Calculated properties

r2SCAN+rVV10 predicts that monoclinic AgAlP2Se6 [C2] has an electron mass (at 3° from the normal to the ab plane) of 0.68 m_e and an electron mass (across that direction) of 0.21 m_e. r2SCAN+rVV10 predicts that orthorhombic Ba2AlSbS5 [Pnma] has an electron mass (along b) of 0.61 m_e, an electron mass (along c) of 0.81 m_e and an electron mass (along a) of 1.3 m_e. r²SCAN predicts that tetragonal ordered BeTe0.5Se0.5 [P-4m2] has an electron mass (in the ab plane) of 0.29 m_e and an electron mass (along c) of 0.63 m_e. r2SCAN+U predicts that monoclinic Be2MnF6 [C2/c] has an electron mass (at 13° from [10−1]) of 0.65 m_e, an electron mass (at 22° from [101]) of 0.66 m_e and an electron mass (along b) of 0.67 m_e. r2SCAN+rVV10 predicts that rhombohedral BaSrNCl [R-3m] has an electron mass (in the ab plane) of 0.56 m_e and an electron mass (along c) of 0.60 m_e. r2SCAN+U predicts that tetragonal Fr2AgNiF6 [I4/mmm] has an electron mass (in the ab plane) of 0.86 m_e. r2SCAN+rVV10 gives orthorhombic Na2SrHgSb2 [Pmc21] an electron mass (along a) of 0.053 m_e, an electron mass (along c) of 0.077 m_e and an electron mass (along b) of 0.12 m_e. r2SCAN+rVV10 predicts that C12H8CaN2O6 [P21/c] has an electron mass (at 15° from [101]) of 1.4 m_e, an electron mass (along b) of 2.5 m_e and an electron mass (at 7° from [10−1]) of 11 m_e.